DFT results

HSE06 hybrid DFT run on LiSr4B3N6 [Im-3m] finished: theoretical minimum vertical gap between the valence and conduction bands = 4.17 eV, theoretical band gap including spin-orbit coupling = 3.20 eV
HSE06 hybrid DFT run on α-quartz-type BeF2 finished: theoretical minimum vertical gap between the valence and conduction bands = 11.05 eV, theoretical band gap including spin-orbit coupling = 10.91 eV
r²SCAN+rVV10 run on antimonselite (Sb2Se3) finished: theoretical minimum vertical gap between the valence and conduction bands = 1.14 eV, theoretical band gap including spin-orbit coupling = 1.03 eV; vs experimental value: smallest direct gap = 1.17 eV (orthorhombic, 298 K), band gap = 1.2 eV (orthorhombic)
HSE06 hybrid DFT run on Tl4Ca3F10 [I4/mmm] finished: theoretical minimum vertical gap between the valence and conduction bands = 5.27 eV, theoretical band gap including spin-orbit coupling = 5.05 eV, theoretical lowest direct bandgap including spin-orbit interaction = 5.06 eV
HSE06 hybrid DFT run on K2Zr6O13 [C2/m] finished: theoretical minimum vertical gap between the valence and conduction bands = 6.14 eV, theoretical band gap including spin-orbit coupling = 6.10 eV
r²SCAN+rVV10 run on C11H12N4O3S [P-1] finished: theoretical minimum vertical gap between the valence and conduction bands = 2.75 eV
HSE06 hybrid DFT run on In2AlCrSe6 [C2/c] finished: theoretical minimum vertical gap between the valence and conduction bands = 1.41 eV
r²SCAN+U run on RaLaCrTiO6 [F-43m] finished: theoretical minimum vertical gap between the valence and conduction bands = 2.38 eV, theoretical band gap including spin-orbit coupling = 2.20 eV